First-principles data

DFT-LDA run on Tl2TeBr6 (P4/mnc) finished: unit cell volume (18 atoms) = 536.6 Å³
r2SCAN meta-GGA run on Ni3NbCa2As4 (P-4m2) finished: unit cell volume = 172.4 Å³, number of formula units Z = 1, volume per atom = 17.24 Å³
DFT-LDA run on SnPbSeS (C2/m) finished: unit cell volume = 400.1 Å³, number of formula units Z = 4, volume per atom = 25.01 Å³
PET-OMAD-S+D3(BJ) (machine-learned potential) run on AlGa2P3 (P3m1) finished: unit cell volume = 118.1 Å³, number of atoms in the cell = 6